Calculated properties

According to r²SCAN, the zirconium titanium carbide Zr2TiC3 (P-3m1, no. 164) has an electronic density of states at the Fermi level N(E_F) of 0.13 per eV per atom.
According to r²SCAN, the potassium silver fluoride KAg4F7 (Cm, no. 8) has an Ag–F nearest-neighbor distance of 2.09 Å and a K–F nearest-neighbor distance of 2.64 Å.
According to r²SCAN+SOC, electrons in alpha-SnS (Pnma) (remark: The undoped crystal's own electrons and holes change the coefficient by 10 μV/K or more up to 10¹⁸ per cm³ at 900 K, and the second set's often at heavier doping and lower temperature too. Those values hang on the gap, and on giving electrons and holes the same relaxation time. r2SCAN usually makes a gap too narrow. HSE06 gives these bands a gap of 1.17 eV) has a S at carrier concentration 1e+18 cm⁻³ and T = 600 K of -500 uV/K, a S at carrier concentration 1e+19 cm⁻³ and T = 600 K of -307 uV/K, a S at carrier concentration 1e+20 cm⁻³ and T = 600 K of -157 uV/K and a S at carrier concentration 1e+21 cm⁻³ and T = 600 K of -78 uV/K.
At the r²SCAN+rVV10 level, AgC2S2O6F6 (P-1) shows a C45 of 2.1 GPa, a C46 of -2.1 GPa and a C56 of -0.8 GPa.
At the HSE level, the zirconium tantalum sulfide ZrTa4S8 (P6_3/mmc, no. 194) shows a calculated bandgap of 0.0 eV.
According to HSE, the lead tin telluride PbSn3Te4 (Cmmm, no. 65) has a calculated bandgap of 0.2 eV.
At the r²SCAN+rVV10 level, the sodium silver actinium chloride NaAg2AcCl6 (R3, no. 146) shows a m*_DOS (electrons) of 0.42 m_0, an effective conduction band density of states (300 K) of 6.8e+18 per cm³, a spacing of the two lowest CBs of 1.72 eV, a m_h* of 1.6 m_0, a hole DOS effective mass of 7.6 m_0 and a valence-band effective DOS at 300 K of 5.2e+20 per cm³.
At the r²SCAN+rVV10 shifted to the HSE06 gap level, the cesium mercury antimonide Cs4HgSb2 (R-3m, no. 166) shows a n_o(589 nm) of 2.59 and a refractive index at 589 nm for light polarized along c of 4.16.
According to r²SCAN, MgPd6Al8 (R-3) (remark: metallic, and in good metals electrons carry most of the heat) has a Pugh ratio (K/G) of 2.01, a speed of longitudinal sound waves of 6.04 km s⁻¹, a S-wave velocity V_S of 3.31 km s⁻¹, an average sound velocity of 3.69 km s⁻¹, a Debye temperature (Θ_D) of 434 K and a lower limit of lattice thermal conductivity of 1.1 W/m-K.
At the r²SCAN level, intermetallic FeCo3 (I4/mmm, no. 139) (remark: metallic, and in good metals electrons carry most of the heat) shows a Pugh ratio (K/G) of 3.17, a speed of longitudinal sound waves of 5.74 km s⁻¹, a S-wave velocity V_S of 2.71 km s⁻¹, an average sound velocity of 3.05 km s⁻¹, a Debye temperature (Θ_D) of 407 K and a lower limit of lattice thermal conductivity of 1.3 W/m-K.
At the r²SCAN level, Y 3d core-level photoemission in CrB-type yttrium monosilicide (Cmcm, no. 63) (reference: yttrium, in space group 194) shows a core-level binding energy referenced to the Fermi level of 155.60 eV, a binding energy shift ΔE_B of -0.20 eV, an initial-state CLS of -0.39 eV and a relaxation contribution to the binding energy shift of 0.19 eV.
According to r²SCAN, amorphous W62Ta27Ni11 (remark: a learned potential made the glass; some cells are partly ordered) has a ρ_KG(300 K) of 140 μΩ-cm.
At the r²SCAN+rVV10 level, the indium aluminum telluride InAlTe3 (Cc, no. 9) shows a C46 of -6.1 GPa.
At the r²SCAN level, the zinc oxide Zn3O2 (Cmc2_1, no. 36) shows an E_form of -1.3 eV/atom.
According to r²SCAN+rVV10 with HSE06 band edges, the Sr-terminated orthorhombic perovskite-structured SrZrO3(010)/Sn(100) interface has an electron Schottky barrier of 1.58 eV.
According to r²SCAN+rVV10, Nb3SeI4Cl3 (P3m1, no. 156) has a m_h (∥ ab) of 6.7 m_0 and a m*_h,∥c of 13 m_0.